WPt$_{3}$Cu$_{2}$ (P4/mmm); EAM (force field) (remark: doubtful: it relaxed to a cell whose proportions differ from the given one's by over 8%); unit cell volume (Z = 1) 84.46 Å³; volume per atom 14.08 Å³
ordered TiTa$_{0.5}$Nb$_{1.5}$ (Cmmm); PET-OMAD-S (machine-learned potential); conventional cell volume 205.2 Å³; number of atoms in the cell 12
C$_{20}$H$_{20}$CoN$_{6}$O$_{10}$ (P-1); r²SCAN+rVV10; volume of the unit cell (Z = 1) 527.2 Å³; volume per atom 9.250 Å³
Hf$_{4}$AsPTe$_{4}$ (C2/m); r²SCAN+D3(BJ); unit-cell volume 503.3 Å³; number of atoms in the cell 20; volume per atom 25.16 Å³
LuMoO$_{4}$Br (P-1); PET-OMAD-S (machine-learned potential); unit cell volume 244.5 Å³; number of formula units Z 2
CsMn$_{2}$NbWSi$_{8}$O$_{24}$ (P2); DFT (r2SCAN); cell volume 520.6 Å³; number of atoms in the cell 37
PbVTe$_{3}$ (Cmcm); DFT (PBE); cell volume 680.8 Å³; number of atoms in the cell 20
Y$_{6}$Fe$_{2}$Ge (Immm); DFT (r2SCAN); cell volume V (36 atoms) 913.0 Å³
Ba$_{2}$Ag$_{2}$PBi (P-6m2); PET-MAD-S 1.6 (machine-learned potential); unit-cell volume (6 atoms) 178.5 Å³
C15 SrIr$_{2}$; DFT (PBEsol); unit cell volume 445.8 Å³; number of formula units Z 8
Sn$_{2}$C$_{3}$Si$_{3}$ (Pm); DFT (PBE); unit cell volume (Z = 1) 138.4 Å³
MgCu$_{2}$SiSSe$_{3}$ (Cm); DFT (PBEsol); volume of the unit cell (16 atoms) 330.7 Å³
SiP (silicon phosphide) (C2/m); rVV10; unit cell volume 502.6 Å³; number of atoms in the cell 24
BiSbSeTe2 (C2/m); PBE+D3(BJ); cell volume (20 atoms) 611.9 Å³
WAg$_{2}$Co (Cmcm); DFT (PBEsol); volume of the unit cell 237.2 Å³; number of formula units Z 4
ordered EuTe$_{0.5}$Se$_{0.5}$ (R-3m); SevenNet-0 (machine-learned potential); volume of the conventional unit cell (hexagonal axes, 12 atoms) 387.9 Å³
NiCu$_{5}$ (C2/m); SevenNet-l3i5 (machine-learned potential); volume of the conventional unit cell 139.7 Å³; number of atoms in the cell 12
K$_{2}$ZnTe$_{2}$ (I4/mmm); DFT (r2SCAN); cell volume V (10 atoms) 443.4 Å³
Al$_{4}$PAsSb$_{2}$ (P3m1); DFT (PBEsol); volume of the unit cell 201.7 Å³; number of atoms in the cell 8
ordered Mg$_{0.4}$Zn$_{0.6}$Se (C2); hybrid DFT (HSE06); volume of the unit cell (20 atoms) 488.2 Å³; volume per atom 24.41 Å³
Li (Fm-3m); DFT (PBE); conventional cell volume 80.92 Å³; number of atoms in the cell 4
L12 LaPd$_{3}$; DFT (LDA); cell volume 69.72 Å³; number of formula units Z 1
Cu$_{2}$GaBTe$_{4}$ (I-4); PET-MAD-S 1.6 (machine-learned potential); volume of the unit cell (Z = 2) 391.9 Å³; volume per atom 24.50 Å³
RbCaMnBr$_{5}$ (C2/c); r²SCAN+U+rVV10; cell volume 1118 Å³; number of atoms in the cell 32; volume per atom 34.93 Å³
MgBr2 (P-31m); DFT (r2SCAN); unit-cell volume 233.1 Å³; number of atoms in the cell 9
Lu$_{3}$AlO (Pm-3m); mBEEF; volume of the unit cell 96.21 Å³; number of atoms in the cell 5
AcPtPb (P-62m); DFT (r2SCAN); cell volume 241.6 Å³; number of atoms in the cell 9; volume per atom 26.84 Å³
CsInSi$_{7}$Te$_{12}$ (P1); DFT (PBEsol); volume of the conventional unit cell (21 atoms) 967.7 Å³; volume per atom 46.08 Å³
CoNiCu$_{2}$ (Imm2); EAM (force field); cell volume 92.00 Å³; number of formula units Z 2; volume per atom 11.50 Å³
LuSc$_{3}$N$_{2}$O$_{3}$ (Cm); DFT (PBEsol); volume of the unit cell 227.1 Å³; number of formula units Z 2; volume per atom 12.61 Å³
B$_{2}$NAs (P3m1); GFN1-xTB (tight binding); cell volume (Z = 1) 39.05 Å³; volume per atom 9.761 Å³
NaPdSb (P6$_{3}$/mmc); DFT (r2SCAN); volume of the conventional unit cell (Z = 2) 118.8 Å³; volume per atom 19.80 Å³